At the r2SCAN level, Ru2OsBe (P4/mmm) shows an enthalpy of formation of -0.1 eV per atom.
At the PBE level, monoclinic Ag2CuMnO4 (C2) shows an enthalpy of formation of -0.7 eV per atom.
At the r2SCAN level, Li2Al7Si3As4 (I-4m2) shows an enthalpy of formation of -0.4 eV per atom.
At the MACE-MPA-0 (machine-learned potential) level, cubic LiRu2Ta (Fm-3m) shows an enthalpy of formation of -0.2 eV per atom.
At the PBE level, tetragonal BaCaHf2O6 (P4/mmm) (remark: doubtful) shows an enthalpy of formation of -3.3 eV per atom.
According to optB88-vdW, cubic Ba3K (Fm-3m) has an enthalpy of formation of 0.1 eV per atom.
At the r2SCAN level, Lu3B2N2 (R-3m) shows an enthalpy of formation of -1.5 eV per atom.
According to PBEsol, MgCo4O5 (I-4) has an enthalpy of formation of -1.1 eV per atom.
According to MACE-MPA-0 (machine-learned potential), rhombohedral B4NPSb2 (R3m) has an enthalpy of formation of 0.4 eV per atom.
At the PBE level, tetragonal Cs5GdS4 (I-4) shows an enthalpy of formation of -1.3 eV per atom.
According to r2SCAN, tetragonal CaCo2Si5 (P4mm) has an enthalpy of formation of -0.3 eV per atom.
According to r2SCAN, tri-α-PbO2-type O6Ta2Zn has an enthalpy of formation of -2.8 eV per atom.
According to HSE06, rhombohedral Cd2LaO6Sb (R3) has an enthalpy of formation of -1.8 eV per atom.
According to r2SCAN+rVV10, KLuTe2 (P63/mmc) has an enthalpy of formation of -1.5 eV per atom.
At the MACE-MPA-0 (machine-learned potential) level, ZrNbC2 (P4/mmm) (1 + 1 superlattice) shows an enthalpy of formation of -0.7 eV per atom.
According to PBE, CsCl-type MoTa has an enthalpy of formation of -0.2 eV per atom.
At the r2SCAN level, monoclinic BKS2 (C2/c) shows an enthalpy of formation of -1.0 eV per atom.
At the MACE-MPA-0 (machine-learned potential) level, cubic CaSi2 (Fm-3m) shows an enthalpy of formation of 0.5 eV per atom. In the lab, CaSi2 (R-3m) shows a formation enthalpy of -151.04 kJ/mol.
At the PBE level, Ni7Si2P10 (C2/m) shows an enthalpy of formation of -0.4 eV per atom.
According to r2SCAN+rVV10, NaHgAs (P63/mmc) has an enthalpy of formation of -0.3 eV per atom.
At the r2SCAN+rVV10 level, rhombohedral BiTe3Y (R3m) shows an enthalpy of formation of -1.0 eV per atom.
According to r2SCAN, cubic Cd3K2Tl (P4332) has an enthalpy of formation of -0.1 eV per atom.
According to r2SCANh, Ir2Pt7B (R3m) has an enthalpy of formation of -0.1 eV per atom.
At the r2SCAN+rVV10 level, triclinic Cl7Ge2Na3 (P1) shows an enthalpy of formation of -1.5 eV per atom.